Crystal & Space group & Functional & Cell volume V [Å³] & Number of formula units Z \\
\hline
AlCoRuTa & Pmmm, orthorhombic & DFT (LDA) & 53.19 & 1 \\